Crystal & Symmetry & Case & Theory & Remark & Result & expt. \\
\hline
Si–Al–Y–O–N glass (20.6 at.% Si, 9.1 at.% Al, 8.4 at.% Y, 50.7 at.% O and 11.1 at.% N) & - & - & r2SCAN+rVV10 & a learned potential made the glass & ⟨Z*⟩ of Al 2.74 e; ⟨Z*⟩ of N -2.19 e; ⟨Z*⟩ of O -1.90 e; ⟨Z*⟩ of Si 3.17 e; ⟨Z*⟩ of Y 3.59 e & - \\
AsBiS₃ & Pnma, no. 62 & - & r2SCAN+rVV10 & - & occupation n_3p per S atom 4.5; centre of gravity of the occupied S 3p states with respect to the top of the valence band -2.67 eV & - \\
RuSi₂ & Cmce, no. 64 & - & r2SCAN meta-GGA & - & enthalpy of formation -0.57 eV per atom & RuSi2 (phase not stated): formation enthalpy = -16 kcal/mol, or -0.231 eV/atom (298 K) \\
B₂O₁₁Si₄ & P1, no. 1 & - & HSE06 hybrid DFT & - & calculated smallest valence-to-conduction band separation at the same k-point 7.77 eV & - \\
Co₃La₂ & Cmce, no. 64 & (001) surface plane, terminated by half a layer of Co over La & r2SCAN meta-GGA & - & local moment on the cobalt atoms nearest the surface 0.59 μB & - \\
AgInLaMg & F4̄3m, no. 216 & - & PET-MAD-S 1.6 (machine-learned potential) & without LO-TO splitting & top zone-centre optical mode 169 cm-1 & - \\
HfSbZr & P4/nmm, no. 129 & - & r2SCAN meta-GGA & - & ε1 at 633 nm 3.3; absorptive part ε2 of the complex permittivity for 633 nm light 21 & - \\
O₅TaW & C2/c, no. 15 & - & r2SCAN+U & - & slope of Eg versus pressure -6.0 meV/GPa; calculated dE_g/d ln V 1.30 eV; calculated aV (lowest direct gap) 0.72 eV; log-log slope of magnetic moment versus volume 0.47; bulk modulus 218 GPa & - \\